Simulation summary

- Ba2CoF6 (barium cobalt fluoride) in I4/mmm: r2SCAN+U unit-cell volume 272.3 Å³, number of atoms in the cell 18
- EuGe2-type CaSi2 in P-3m1: DFT (LDA) conventional cell volume 60.44 Å³, number of atoms in the cell 3
- RbNi2AlO6 (rubidium nickel aluminum oxide) in P-31m: r2SCAN+rVV10 cell volume 134.2 Å³, number of formula units Z 1, volume per atom 13.42 Å³
- LiMgBi intermetallic in Cmcm: r2SCAN+rVV10 unit cell volume 302.5 Å³, number of formula units Z 4, volume per atom 25.21 Å³
- Mg2ZnS2Se in Cmc2_1: r2SCAN+D4 unit cell volume (24 atoms) 540.4 Å³
- Ta2TiBi intermetallic in Cmcm: SOGGA11 unit-cell volume (16 atoms) 326.5 Å³, volume per atom 20.41 Å³
- Ba3Sr3AsP2Br3 in Cm: DFT-PBEsol unit-cell volume (24 atoms) 807.5 Å³
- MoCr2C (molybdenum chromium carbide) in Cmcm: DFT-PBEsol cell volume V (16 atoms) 165.2 Å³
- hexagonal close-packed Pd: EAM (force field) cell volume (2 atoms) 29.65 Å³, volume per atom 14.82 Å³
- TiPtSi (titanium platinum silicide) in F-43m: DFT (LDA) volume of the unit cell (12 atoms) 195.0 Å³, volume per atom 16.25 Å³
- Sr2Ni3CuGe4 (strontium nickel copper germanide) in P-4m2: DFT-r2SCAN unit cell volume 174.8 Å³, number of formula units Z 1, volume per atom 17.48 Å³
- CsBeBr3 in Cmc21: DFT-PBEsol unit cell volume (20 atoms) 656.1 Å³
- AuCu4 intermetallic in I4/m: PET-OMat-S (machine-learned potential) unit cell volume 131.0 Å³, number of formula units Z 2, volume per atom 13.10 Å³
- Ca2LaAu3 in P21/m: DFT-r2SCAN volume of the conventional unit cell (Z = 2) 312.6 Å³
- TlOsO3 (thallium osmium oxide) in R-3: r2SCAN+rVV10 volume of the unit cell (hexagonal axes) 487.8 Å³, number of formula units Z 6
- La6Sn2ON in Fm-3m: DFT-PBEsol cell volume V 1008 Å³, number of atoms in the cell 40